{"compound": "NiCoNb", "space_group": "Cmcm, No. 63", "method": "optB88-vdW", "cell volume V [Å³]": 156.2, "number of atoms in the cell": 12}
{"compound": "NaLiS2", "space_group": "C2/m", "method": "PET-OMat-S (machine-learned potential)", "cell volume V (8 atoms) [Å³]": 153.9}